Calculated properties

crystal; space group; theory; calculated VBM–CBM gap [eV]
Al2Te5; P-1; LDA; 0.8